Simulation summary

When MgGa5O8 (F-43m) is calculated with r2SCAN, the average net Bader charge per Mg atom is 1.75 e, the average net Bader charge per Ga atom is 1.87 e and the average net Bader charge per O atom is -1.39 e. When silver(II) fluoride (Cmce) is calculated with r²SCAN+rVV10, the average net Bader charge per Ag atom is 1.29 e and the average net Bader charge per F atom is -0.64 e. When Ba3Au2Al2 (Immm) is calculated with r2SCAN, the average net Bader charge per Ba atom is 1.15 e, the average net Bader charge per Au atom is -2.05 e and the average net Bader charge per Al atom is 0.32 e. We ran r²SCAN+rVV10 on C₈H₂₀CdI₄N₂ (P2/c) and found that its average net Bader charge per N atom is -1.04 e, its average net Bader charge per H atom is 0.09 e, its average net Bader charge per Cd atom is 0.80 e, its average net Bader charge per C atom is 0.23 e and its average net Bader charge per I atom is -0.58 e. When C₁₂H₁₄B₂F₈N₂ (P2₁/c) is calculated with r²SCAN+rVV10, the average net Bader charge per C atom is 0.22 e, the average net Bader charge per H atom is 0.14 e, the average net Bader charge per B atom is 2.51 e, the average net Bader charge per N atom is -1.34 e and the average net Bader charge per F atom is -0.86 e. When PdAs₂F₈ (C2/m) is calculated with r²SCAN+rVV10, the average net Bader charge per Pd atom is 1.21 e, the average net Bader charge per As atom is 2.10 e and the average net Bader charge per F atom is -0.68 e. We ran r2SCAN on DyCr6Ge6 (Amm2) and found that its average net Bader charge per Dy atom is 1.53 e, its average net Bader charge per Cr atom is 0.51 e and its average net Bader charge per Ge atom is -0.76 e. When MnPt₃Ga (C2/c) is calculated with r2SCAN, the average net Bader charge per Mn atom is 1.05 e, the average net Bader charge per Pt atom is -0.63 e and the average net Bader charge per Ga atom is 0.84 e.